First-principles data

Q: What does r²SCAN give for NbCo$_{2}$Pd (space group #123)?
A: The site-resolved magnetic moment (Nb) is -0.40 μ_B and the site-resolved magnetic moment (Co) is 0.84 μ_B.

Task: estimate the r²SCAN result for CoPd$_{2}$Cu (space group #160).
Answer: site-resolved magnetic moment (Co) 2.21 μ_B

Task: estimate the r²SCAN result for FeRh4ZnGa2 (space group P4/mmm).
Answer: site-resolved magnetic moment (Fe) 3.41 μ_B and site-resolved magnetic moment (Rh) 0.34 μ_B

Q: What does r²SCAN give for MnPd$_{14}$Ag (space group #123)?
A: The site-resolved magnetic moment (Mn) is 4.22 μ_B.

Q: What does r²SCAN give for La2ZnRuO6 (space group R-3)?
A: The site-resolved magnetic moment (Ru) is 1.15 μ_B and the site-resolved magnetic moment (O) is 0.07 μ_B.

Q: What does r²SCAN+rVV10 give for NiH$_{4}$I$_{2}$O$_{10}$·6H$_{2}$O (space group #14)?
A: The site-resolved magnetic moment (Ni) is 1.70 μ_B.

Q: What does r²SCAN give for Rh$_{2}$Pt$_{8}$Sn (space group #12)?
A: The site-resolved magnetic moment (Rh) is 0.83 μ_B.

Q: What does r²SCAN give for Na$_{8}$CmO$_{6}$ (space group #2)?
A: The Cm local moment m$_{Cm}$ is 5.64 μ_B.

Q: What does r²SCAN give for Sc2Mn3Si5 (space group Ibam)?
A: The site-resolved magnetic moment (Sc) is -0.07 μ_B.

Q: What does r²SCAN give for ZrMnGa (space group Imma)?
A: The site-resolved magnetic moment (Zr) is -0.64 μ_B, the site-resolved magnetic moment (Mn) is 3.47 μ_B and the site-resolved magnetic moment (Ga) is -0.04 μ_B.

Task: estimate the r²SCAN+rVV10 result for C$_{22}$H$_{22}$CuN$_{8}$O$_{4}$ (space group #2).
Answer: site-resolved magnetic moment (Cu) 0.65 μ_B

Q: What does r²SCAN+U give for Fr$_{2}$NpO$_{3}$ (space group #36)?
A: The site-resolved magnetic moment (Np) is 2.34 μ_B.